Calculations on triclinic C14H12F2N4S2 (P-1, no. 2) with r2SCAN+rVV10 shifted to the HSE06 gap yield a refractive index n at 24° from [010] (λ = 589 nm) of 1.66, a refractive index at 589 nm at 38° to the c axis of 2.03 and a refractive index at 589 nm for light polarized at 6° to a of 2.04.
With r2SCAN+U shifted to the HSE06 gap, we obtain for monoclinic K3TiV2O8 (C2/m, no. 12) a n (E ∥ b, λ = 589 nm) of 2.52.
Calculations on tetragonal CuInI4 (I-4, no. 82) with r2SCAN+rVV10 shifted to the HSE06 gap yield a no(589 nm) of 2.36 and a refractive index at 589 nm for light polarized along c of 2.42.
Calculations on monoclinic LiAgInF5 (C2/c, no. 15) with r2SCAN shifted to the HSE06 gap yield a refractive index at 589 nm at 7° to the c axis of 1.50, a refractive index at 589 nm nearly normal to the bc plane of 1.51 and a n (E ∥ b, λ = 589 nm) of 1.51.
With r2SCAN shifted to the HSE06 gap, we obtain for PtGaF6 (P-1) a refractive index at 589 nm for light polarized at 50° to a of 1.69, a refractive index n at 36° from [010] (λ = 589 nm) of 1.71 and a refractive index at 589 nm at 55° to the c axis of 1.74.
Calculations on monoclinic Fr2Tl3Br5 (C2/m, no. 12) with r2SCAN+rVV10 shifted to the HSE06 gap yield a n (E ∥ b, λ = 589 nm) of 1.95, a refractive index at 589 nm nearly normal to the ab plane of 2.01 and a refractive index at 589 nm for light polarized at 6° to a of 2.03.
Calculations on monoclinic Tl5PaS5 (C2/m, no. 12) with r2SCAN+rVV10 shifted to the HSE06 gap yield a refractive index at 589 nm for light polarized at 24° to a of 3.15, a n (E ∥ b, λ = 589 nm) of 3.36 and a refractive index at 589 nm at 49° to the c axis of 3.41.
With r2SCAN+U+rVV10 shifted to the HSE06 gap, we obtain for trigonal TlCrSnCl6 (P312, no. 149) a no(589 nm) of 2.11 and a refractive index at 589 nm for light polarized along c of 2.04.
With r2SCAN+rVV10 shifted to the HSE06 gap, we obtain for monoclinic Cs3Ac2NpSe6 (C2/m, no. 12) a RI (λ = 589 nm, ⊥ ab plane) of 2.20, a refractive index n at 28° from [010] (λ = 589 nm) of 2.31 and a refractive index at 589 nm for light polarized at 28° to a of 2.38.
Calculations on monoclinic NpS2I2 (C2/m, no. 12) with r2SCAN+rVV10 shifted to the HSE06 gap yield a refractive index at 589 nm at 38° to the c axis of 2.52, a refractive index at 589 nm for light polarized at 17° to a of 2.69 and a refractive index n at 13° from [010] (λ = 589 nm) of 2.96.
Calculations on RbTiF4 (Cmcm) with r2SCAN+U shifted to the HSE06 gap yield a real part of the refractive index for E ∥ a at 589 nm of 1.46, a n (E ∥ b, λ = 589 nm) of 1.50 and a refractive index at 589 nm for light polarized along c of 1.46.
With r2SCAN shifted to the HSE06 gap, we obtain for rhombohedral AgScS2 (R-3m, no. 166) a no(589 nm) of 2.60 and a refractive index at 589 nm for light polarized along c of 2.74.